Au2ZnGa2 in P63/mmc was studied in r2SCAN, where its unit cell volume equals 185.7 Å³ and its number of formula units Z equals 2.

Cs2CaMn2Te4 in C2/m was studied in PBEsol, where its unit cell volume (Z = 2) equals 621.9 Å³ and its volume per atom equals 34.55 Å³.

cubic H6 Ir1 Na1 Zn1 in F-43m was studied in PBEsol, where its unit cell volume (36 atoms) equals 295.8 Å³.

Within r²SCAN+U, triclinic Cr2 Ni1 O6 Si1 in P-1 is found to have a unit cell volume (Z = 2) of 199.4 Å³.

Within r²SCAN+D4, tetragonal Nb5 S4 in I4/m is found to have a unit cell volume of 308.7 Å³ and a number of formula units Z of 2.

cubic ordered InAs0.75P0.25 in P-43m was studied in PET-MAD-S 1.6 (machine-learned potential), where its unit cell volume equals 221.7 Å³, its number of atoms in the cell equals 8 and its volume per atom equals 27.71 Å³.

Within r2SCAN, orthorhombic Ge1 O8 Ti1 Zr2 in Cmmm is found to have a unit cell volume of 272.7 Å³ and a number of formula units Z of 2.

rhombohedral Bi1 Ga2 O6 Sc1 in R3 was studied in WC, where its unit cell volume (hexagonal axes) equals 345.3 Å³ and its number of formula units Z equals 3.

monoclinic VP4 (vanadium tetraphosphide) in C2/m was studied in PBEsol, where its unit cell volume equals 152.4 Å³ and its number of atoms in the cell equals 10.

Within r2SCAN, trigonal Cs1 Sc8 Te10 in P-3 is found to have a unit cell volume of 1656 Å³, a number of formula units Z of 3 and a volume per atom of 29.05 Å³.

Within r2SCAN, triclinic Al1 Ga1 In2 S6 in P1 is found to have a unit cell volume of 245.5 Å³ and a number of formula units Z of 1.

YPtBi in F-43m was studied in PBE, where its unit cell volume equals 307.0 Å³, its number of atoms in the cell equals 12 and its volume per atom equals 25.58 Å³.

rhombohedral Br6 Cu2 Te1 in R-3 was studied in HSE06+D3(BJ), where its unit cell volume (hexagonal axes, Z = 3) equals 725.8 Å³.

monoclinic C1 N1 Nb2 in C2/m was studied in r2SCAN, where its unit cell volume equals 265.6 Å³ and its number of formula units Z equals 6.

Within PBEsol, delafossite PdCoO2 in R-3m is found to have a unit cell volume (hexagonal axes, Z = 3) of 121.2 Å³.

Within r²SCAN+rVV10, monoclinic Cu1 Gd1 I5 K1 in C2/c is found to have a unit cell volume of 1273 Å³ and a number of formula units Z of 4.

Within r2SCAN, rock-salt TaC in Fm-3m is found to have a unit cell volume (Z = 4) of 88.82 Å³.

monoclinic Cu1 Ga3 K2 Se6 in C2/c was studied in optB88-vdW, where its unit cell volume equals 2560 Å³, its number of formula units Z equals 8 and its volume per atom equals 26.67 Å³.

Ga3PAsSb in P3m1 was studied in PBE+D3, where its unit cell volume equals 147.2 Å³ and its number of atoms in the cell equals 6.

Within LDA, germanium-IV is found to have a unit cell volume (16 atoms) of 326.1 Å³.

La5Fe2B6 in R-3m was studied in r2SCAN, where its unit cell volume (hexagonal axes, 39 atoms) equals 680.2 Å³.

Within r2SCAN, rhombohedral Sb1 Te1 Y2 in R-3m is found to have a unit cell volume (hexagonal axes) of 356.4 Å³ and a number of formula units Z of 3.

Within r²SCAN+D3(BJ), Ga3AlB2N6 in Cm is found to have a unit cell volume of 304.0 Å³ and a number of formula units Z of 2.

Within GFN1-xTB (tight binding), triclinic Al1 As3 Ga4 In1 P3 in P1 is found to have a unit cell volume of 277.3 Å³ and a number of formula units Z of 1.

Within PET-OMat-S (machine-learned potential), fcc nickel is found to have a unit cell volume (4 atoms) of 43.06 Å³.

Within LDA, trigonal Bi1 Ge2 Sb1 Te5 in P3m1 is found to have a unit cell volume of 263.2 Å³, a number of atoms in the cell of 9 and a volume per atom of 29.25 Å³.

Within PBE, TaNbC2 in P-6m2 is found to have a unit cell volume of 52.81 Å³, a number of formula units Z of 1 and a volume per atom of 13.20 Å³.

rhombohedral In3 Te4 in R-3m was studied in r²SCAN+D3(BJ), where its unit cell volume (hexagonal axes) equals 651.6 Å³ and its number of formula units Z equals 3.

monoclinic Na2B12H12 (sodium closo-dodecaborate) in P2_1/c was studied in r2SCAN, where its unit cell volume equals 511.2 Å³ and its number of formula units Z equals 2.

HfZr4C4 in P-1 was studied in r2SCAN, where its unit cell volume equals 260.1 Å³ and its number of formula units Z equals 2.

Within HSE06, CsMgTlF4 in I4mm is found to have a unit cell volume of 256.4 Å³ and a number of formula units Z of 2.

tetragonal Al4 As2 N1 P1 in I-4 was studied in PBEsol, where its unit cell volume equals 292.6 Å³ and its number of formula units Z equals 2.